Calculated properties

DFT-HSE06 gives a defect pair of zirconium at the hafnium position and silicon at the hafnium position in o-HfO2 [#29] a complex binding energy ((Si_Hf-Zr_Hf)^1+ from Si_Hf^1+ + Zr_Hf^0, positive means attraction) of 0.02 eV, a complex binding energy ((Si_Hf-Zr_Hf)^0 from Si_Hf^0 + Zr_Hf^0, positive means attraction) of 0.02 eV, a complex binding energy ((Si_Hf-Zr_Hf)^1- from Si_Hf^1- + Zr_Hf^0, positive means attraction) of 0.03 eV and a complex binding energy ((Si_Hf-Zr_Hf)^2- from Si_Hf^2- + Zr_Hf^0, positive means attraction) of 0.04 eV.